DFT results

Compound  Space group  Theory  Remark  Result
CuAlSnS4  I-4  DFT-r2SCAN  -  unit cell volume 304.4 Å³; number of formula units Z 2
ordered NiGe0.5Si0.5  P21/m, No. 11  DFT-r2SCAN  -  unit cell volume (8 atoms) 100.9 Å³
Bi3CrNbO9  P21  PBE+U  -  unit cell volume (28 atoms) 382.2 Å³; volume per atom 13.65 Å³
intermetallic Fe3Pt5Ni2  P2/m, No. 10  EAM (force field)  -  unit cell volume 127.4 Å³; number of atoms in the cell 10
ordered Mg0.75Zn0.25O  R-3m, No. 166  PET-OMAD-S (machine-learned potential)  -  unit cell volume (hexagonal axes, 24 atoms) 227.1 Å³; volume per atom 9.461 Å³
BaSrF  P4/nmm  DFT-r2SCAN  -  unit cell volume 243.3 Å³; number of formula units Z 2
intermetallic LiVPtCd  F-43m, No. 216  r2SCAN+rVV10  -  unit cell volume (Z = 4) 236.6 Å³
rubidium copper nickel chloride Rb2CuNiCl6  P-3m1, No. 164  DFT-PBEsol  doubtful  unit cell volume (Z = 1) 235.5 Å³
LaYSc2O6  R32  DFT-PBE  -  unit cell volume (hexagonal axes) 395.0 Å³; number of formula units Z 3
LaHBrI  R3m, No. 160  r2SCAN+D3(BJ)  -  unit cell volume (hexagonal axes) 333.8 Å³; number of atoms in the cell 12
C15 Ir2Y  Fd-3m, No. 227  PET-MAD-S 1.6 (machine-learned potential)  -  unit cell volume (24 atoms) 430.6 Å³; volume per atom 17.94 Å³
intermetallic Fe3Al  Immm, No. 71  DFT-HSE06  doubtful: it relaxed to a cell whose proportions differ from the given one's by over 8%  unit cell volume (Z = 2) 100.9 Å³
Mn3PF12  Im-3m  PBE+U  -  unit cell volume 501.8 Å³; number of formula units Z 2
orthorhombic ZnGeN2  -  DFT (LDA)  -  unit cell volume 176.2 Å³; number of atoms in the cell 16
Rb2Pb2Te3  C2/c  r2SCAN+rVV10  -  unit cell volume (Z = 4) 1132 Å³; volume per atom 40.43 Å³
lanthanum copper oxide LaCuO3  R-3c, No. 167  DFT-PBEsol  -  unit cell volume (hexagonal axes, 30 atoms) 339.0 Å³